r²SCAN+rVV10 gives orthorhombic TlAlCl$_{4}$ (thallium tetrachloroaluminate) (Pnma, no. 62) (remark: has imaginary modes) a most imaginary phonon frequency of -21 cm-1, a highest phonon frequency of 530 cm-1 and a highest longitudinal phonon frequency at gamma of 530 cm-1.